Ru<sub>5</sub>Ni in No. 187, on the lattice of Ru5Pt by WC => density of states N(E) averaged over approximately E<sub>F</sub> ± 0.2 eV 1.082 states/eV per atom
Hf2CS MAX phase in P63/mmc by HSE => density of states N(E) averaged over approximately E<sub>F</sub> ± 0.2 eV 0.157 states/eV per atom